DFT results

Within r²SCAN, the crystalline Zr₃Nb–a-HfO₂ interface, with 7 O/nm² at the interface (remark: a learned potential made the glass) is found to have a vacuum WF of the gate electrode with the dielectric removed of 3.893 eV and a work of separation W_sep without relaxation of 3.597 J/m².

Within r²SCAN, the crystalline VYN₂–a-HfSiO₄ interface, with 2 O/nm² at the interface (remark: a learned potential made the glass) is found to have a vacuum WF of the gate electrode with the dielectric removed of 3.327 eV and a work of separation W_sep without relaxation of 2.475 J/m².

In3Ni on amorphous ZrO2 was studied in r²SCAN (remark: a learned potential made the glass), where its vacuum WF of the gate electrode with the dielectric removed equals 4.031 eV and its work of separation W_sep without relaxation equals 0.475 J/m².

largely disordered Sc3W on amorphous Al2O3 with 4.5 O/nm² between them was studied in r²SCAN (remark: a learned potential made the glass), where its vacuum WF of the gate electrode with the dielectric removed equals 3.178 eV.

Within r²SCAN, crystalline WZrN2 on amorphous ZrO2 (remark: a learned potential made the glass) is found to have a vacuum WF of the gate electrode with the dielectric removed of 3.784 eV and a work of separation W_sep without relaxation of 1.775 J/m².

the largely disordered Tl₃W–a-HfSiO₄ interface, with 2 O/nm² at the interface was studied in r²SCAN (remark: a learned potential made the glass), where its vacuum WF of the gate electrode with the dielectric removed equals 3.740 eV and its work of separation W_sep without relaxation equals 0.859 J/m².

Within r²SCAN, Re3Lu on amorphous Al2O3 (remark: a learned potential made the glass) is found to have a vacuum WF of the gate electrode with the dielectric removed of 3.04 eV and a work of separation W_sep without relaxation of 2.81 J/m².

largely disordered AgZr on amorphous ZrO2 with 4.5 O/nm² between them was studied in r²SCAN (remark: a learned potential made the glass), where its vacuum WF of the gate electrode with the dielectric removed equals 4.050 eV.

Within r²SCAN, the Ta₃Rh–a-HfO₂ interface (remark: a learned potential made the glass) is found to have a vacuum WF of the gate electrode with the dielectric removed of 4.025 eV and a work of separation W_sep without relaxation of 3.288 J/m².

Within r²SCAN, the Lu₃Fe–a-HfO₂ interface (remark: a learned potential made the glass) is found to have a vacuum WF of the gate electrode with the dielectric removed of 3.105 eV and a work of separation W_sep without relaxation of 3.622 J/m².

the W₃Ir–a-Al₂O₃ interface was studied in r²SCAN (remark: a learned potential made the glass), where its vacuum WF of the gate electrode with the dielectric removed equals 4.507 eV and its work of separation W_sep without relaxation equals 2.546 J/m².

Within r²SCAN, the crystalline Cu₃Ir–a-Al₂O₃ interface, with 7 O/nm² at the interface (remark: a learned potential made the glass) is found to have a vacuum WF of the gate electrode with the dielectric removed of 5.692 eV and a work of separation W_sep without relaxation of 2.088 J/m².

the largely disordered Al₃Pt–a-ZrO₂ interface, with 4.5 O/nm² at the interface was studied in r²SCAN (remark: a learned potential made the glass), where its vacuum WF of the gate electrode with the dielectric removed equals 4.586 eV.

the Lu–a-HfSiO₄ interface was studied in r²SCAN (remark: a learned potential made the glass), where its vacuum WF of the gate electrode with the dielectric removed equals 2.999 eV and its work of separation W_sep without relaxation equals 3.645 J/m².

Within r²SCAN, the crystalline ReRh–a-HfO₂ interface, with 2 O/nm² at the interface (remark: a learned potential made the glass) is found to have a vacuum WF of the gate electrode with the dielectric removed of 5.423 eV and a work of separation W_sep without relaxation of 1.975 J/m².

the largely disordered Zn₃Ta–a-ZrO₂ interface, with 4.5 O/nm² at the interface was studied in r²SCAN (remark: a learned potential made the glass), where its vacuum WF of the gate electrode with the dielectric removed equals 4.958 eV.